Simulation summary

r2SCAN gives Pd5AgAs2 (palladium silver arsenide) in Immm an elastic constant C11 of 142 GPa, an elastic constant C12 of 115 GPa, an elastic constant C13 of 116 GPa, an elastic constant C22 of 149 GPa, an elastic constant C23 of 130 GPa and an elastic constant C33 of 192 GPa.
r2SCAN shifted to the HSE06 gap gives ZrSnO4 in I41/a an absorption threshold for vertical transitions at α = 1 μm⁻¹ of 5.05 eV, a calculated absorption edge offset above Eg of 0.06 eV, an absorption threshold for vertical transitions at α = 10 μm⁻¹ of 5.49 eV, an α_dir(589 nm) of 0.00 per μm and a maximum theoretical PV efficiency for a 0.5-micrometer-thick absorber (direct absorption only) of 0.0 %.